DFT results

| Compound | Space group | System | Theory | Electron work function [eV] |
|---|---|---|---|---|
| orthorhombic YMg$_{2}$Pd(001) surface | Cmcm | top layer Mg, then YPd | r2SCAN | 3.27 |
| PtTa$_{2}$Se$_{6}$ | - | Sn$_{\mathrm{Ta}}$ defect in a sheet, 1 in 6 | PBEsol | 5.27 |
| L12-ordered CoPt$_{3}$(100) surface | - | top layer 2 Pt, then CoPt | r2SCAN | 5.36 |
| cubic GdPd$_{2}$In(110) surface | Fm$\bar{3}$m | 4.8 Å film | HSE06 | 3.01 |
| orthorhombic TaRhP(112) surface | Pnma | - | r2SCAN | 4.69 |
| LaPtGa2Al4 | P4/mmm | (102) surface, ending in Al over Ga | r2SCAN | 4.32 |
| tetragonal Zr$_{8}$N$_{5}$(001) surface | P$\bar{4}$m2 | top layer Zr, then ZrN | r2SCAN | 3.19 |
| monoclinic Fe$_{5}$B$_{2}$(42$\bar{1}$) surface | C2/c | - | r2SCAN+rVV10 | 4.59 |
| rhombohedral Zr$_{3}$VS$_{8}$ | R$\bar{3}$m | 2D sheet, 2 layers | PBEsol | 5.94 |
| W5Ag | Cmmm | (010) surface, 13.9 Å film | HSE06 | 4.30 |
| hexagonal ScZrIn(0001) surface | P6$_{3}$/mmc | top layer ScIn, then Zr | r2SCAN | 3.76 |
| NiAs-type TiSb(0001) surface | - | top layer a half layer of Sb, then Ti | r2SCAN | 4.70 |
| tetragonal CaRh$_{2}$Sn$_{2}$(100) surface | P4/nmm | top layer CaRh$_{2}$Sn$_{2}$, then CaRh$_{2}$Sn$_{2}$ | r2SCAN | 4.04 |
| Ti2WB2 | P4/mbm | (100) surface, 12.0 Å film | PBEsol | 3.92 |
| orthorhombic Sr$_{2}$LaCu$_{2}$GaO$_{7}$(310) surface | Ima2 | top layer Cu, then Ga | r2SCAN | 3.62 |
| hexagonal TiPtAl(0001) surface | P6$_{3}$/mmc | top layer PtAl, then Ti | r2SCAN | 4.63 |
| tetragonal Nb$_{5}$MoSn$_{2}$(101) surface | P$\bar{4}$m2 | top layer 2 Sn, then 2 Nb | r2SCAN | 4.54 |
| BaNi2Si | Pmmn | (011) surface, ending in Ba over Ni | r2SCAN | 2.56 |
| HfZrN2 | P-6m2 | (11-20) surface, 4.7 Å film | PBEsol | 3.75 |
| hexagonal Zr$_{2}$N$_{2}$Te(0001) surface | P6$_{3}$/mmc | - | r2SCAN | 5.20 |
| tetragonal Cr$_{3}$N$_{2}$(112) surface | I4/mmm | - | r2SCAN+rVV10 | 3.99 |
| LaCu | Pnma | (001) surface, ending in LaCu over LaCu | r2SCAN | 2.71 |
| half-Heusler MnCuSb(111) surface | - | top layer Mn, then Cu | r2SCAN | 3.82 |
| triclinic Ni$_{7}$PdSi$_{8}$(02$\bar{1}$) surface | P$\bar{1}$ | no spin | r2SCAN | 4.93 |
| CaCu5-type SrCu$_{5}$(10$\bar{1}$0) surface | - | top layer SrCu, then Cu | r2SCAN | 2.77 |
| orthorhombic Hf$_{3}$AlO(130) surface | Cmcm | - | r2SCAN+rVV10 | 4.03 |
| tetragonal CaGaP(111) surface | P4/nmm | - | r2SCAN | 3.91 |
| tetragonal TiPt$_{5}$Ga(101) surface | P4/mmm | top layer Pt, then Pt and TiGa | r2SCAN | 4.99 |
| Zn2NiO4 | Imma | (110) surface, ending in ZnNiO4 over Zn | r2SCAN | 6.42 |
| tetragonal BaRuIrGe$_{2}$(100) surface | I$\bar{4}$m2 | 17.1 Å film | TASK | 3.37 |
| full-Heusler Co$_{2}$FeGe(111) surface | - | top layer a half layer of Fe, then Co | r2SCAN | 3.90 |
| B1 LuSe(111) surface | - | top layer Se, then Lu | r2SCAN | 4.79 |